Simulation summary

AlPbP (R3m) by SevenNet-0 (machine-learned potential) -> lowest zone-centre optic mode frequency (negative when imaginary) 29.83 cm^-1